First-principles data

ordered Ge0.5Si0.5O2 (space group Cmmm) was studied in r2SCAN, where its hole mass (harmonic mean over directions) equals 1.268 m_e.
Within PBE, the (001) K2Hf3Se6 surface (space group C2/m) (same facet, different termination) is found to have a surface energy of 0.42 J/m2.